Computed values

Sc<sub>2</sub>S<sub>3</sub> (discandium trisulfide) (space group C2/c, #15), electron transport; HSE06+SOC; Seebeck coefficient α for a doping density of 1e+18/cm³ at 300 K -433 μV/K; Seebeck coefficient α for a doping density of 1e+19/cm³ at 300 K -244 μV/K; Seebeck coefficient α for a doping density of 1e+20/cm³ at 300 K -124 μV/K; Seebeck coefficient α for a doping density of 1e+21/cm³ at 300 K -39 μV/K
CuAl<sub>2</sub>O<sub>4</sub> (copper(II) aluminate) (space group I4<sub>1</sub>/amd, #141), Mn<sub>Cu</sub> center, 1 in 4; rev-vdW-DF2 (remark: doubtful: it includes the strain energy of another functional's geometry); ΔE<sub>sub</sub> -2.25 eV
Ag2In (space group Cmcm), (001) surface, 4.8 Å film; DFT (PBEsol) (remark: doubtful); density of states N(E) averaged over approximately E<sub>F</sub> ± 0.2 eV 0.463 states/eV per atom
BaAuAl (space group P213); r2SCAN meta-GGA; imaginary part of the interband dielectric function at 3 eV 8.2; imaginary part of the interband dielectric function at 5 eV 3.9
KSr2PuO6 (space group P21/c); r2SCAN+U; m(Pu) 1.24 Bohr magnetons
KLaO<sub>2</sub> (space group P6<sub>3</sub>/mmc, #194); HSE06+BSE (remark: doubtful); binding energy E<sub>b</sub> of the lowest-energy direct exciton 0.667 eV; excitation energy of the lowest-lying bright excitonic state 4.664 eV; n<sub>BSE</sub>(589 nm) 1.986
AgSn<sub>4</sub> (space group P4/nbm, #125); r2SCAN meta-GGA; G-modulus 11.0 GPa; Young's modulus 30.8 GPa; Poisson's ratio 0.40; density 7.47 g/cm^3; bulk modulus 48.9 GPa; A^U 0.42
Lu<sub>3</sub>As<sub>2</sub>S (space group P-3m1, #164), on the lattice of Sc3As2S; r2SCAN meta-GGA; phonon-limited in-plane resistivity ρ<sub>ab</sub> at 300 K 13.82 μΩ cm; phonon-limited electrical resistivity ρ<sub>c</sub> at 300 K 16.52 μΩ cm; electron-phonon coupling parameter 0.238; electronic mean free path at T = 300 K 13.98 nm
BaLa<sub>2</sub>Sc<sub>2</sub>O<sub>7</sub> (space group P4<sub>2</sub>/mnm, #136), v<sub>O</sub> center, site 8j at 0.3 0.3 0.29, in the growth that favours it most; r2SCAN with HSE06 band edges (remark: further charges may be stable); defect formation energy ΔH<sub>D</sub>,q (q = +2, E<sub>F</sub> = E<sub>V</sub>) -6.68 eV; defect formation energy ΔH<sub>D</sub>,q (q = +1, E<sub>F</sub> = E<sub>V</sub>) -3.47 eV; defect formation energy ΔH<sub>D</sub>,q (q = 0, E<sub>F</sub> = E<sub>V</sub>) 0.67 eV
a-SiO<sub>x</sub>N<sub>y</sub> (O:N = 89:11); r2SCAN+rVV10 (remark: a learned potential made the glass; the cells have voids); dielectric constant (electronic part) 2.34; total static dielectric constant 4.29
LuFe<sub>2</sub>Si<sub>2</sub> (space group I4/mmm, #139); r2SCAN meta-GGA; elastic modulus c<sub>11</sub> 183 GPa; elastic modulus c<sub>12</sub> 119 GPa; elastic modulus c<sub>13</sub> 85.0 GPa; elastic modulus c<sub>33</sub> 263 GPa; elastic modulus c<sub>44</sub> 79.8 GPa; elastic modulus c<sub>66</sub> 104 GPa
GaTa(PO4)2(SO4) (space group Cc); r2SCAN meta-GGA; refractive index for light polarized at θ = 16° from z and φ = 180° from x 1.680; n (E ∥ b) 1.705; refractive index for light polarized at θ = 74° from z and φ = 0° from x 1.717
NaYSiO4 (space group Pnma); r2SCAN meta-GGA (remark: without LO-TO splitting); ω<sub>max</sub>(Γ) 1035 cm⁻¹
ordered ScSb<sub>0.5</sub>As<sub>0.5</sub> (space group P6<sub>3</sub>/mmc, #194); r2SCAN meta-GGA; formation energy from the elements -1.35 eV/atom
KPuSn<sub>2</sub>Cl<sub>8</sub> (space group P-1, #2); r2SCAN+U; formation energy from the elements -1.73 eV/atom
CrSi2-type tantalum digermanide, at 10 GPa; DFT (PBEsol); lowest zone-centre optic mode frequency (negative when imaginary) 81.59 cm⁻¹